Simulation summary

MoTe2, doped with 10^20.7 cm⁻³ Nb, grown at 425 °C with anion share 0.3 and 10^0 bar of hydrogen, annealed at 425 °C / HSE06 defect energies in mass action / common logarithm of the number of holes per cubic centimeter 20.70 / supersaturation expressed as a chemical potential difference -0.136 eV
NaRuAlH6 in F-43m / r2SCAN / magnetization M 0.00 μB/atom
Si2As2O in Cmc21 / WC / m_h* (harmonic average over directions) 0.603 mₑ
CdNiBr4 in R-3m / r²SCAN+rVV10, averaged at 300 K / average effective mass of holes 2.43 mₑ
BaZnAsH in P4/nmm / PBE / mass per unit volume 5.36 g/cm3 / signed distance to the hull of all other phases (positive above) -24 meV atom⁻¹ / atomization energy per atom 2.71 eV per atom
Zr3Ti3B2S4 in P3m1 / r2SCAN / bulk elastic modulus 152 GPa
NaCdSb in Pnma, temperature: 600 / a constant relaxation time in r²SCAN with spin-orbit coupling / Seebeck coefficient α (no doping, 600 K) -188 μV K⁻¹
BaNiSn2 in Cmcm / r²SCAN, for the best-conducting or the mean polarisation / energy of the lowest-lying plasmon mode for the most conducting or the mean polarization 11.42 eV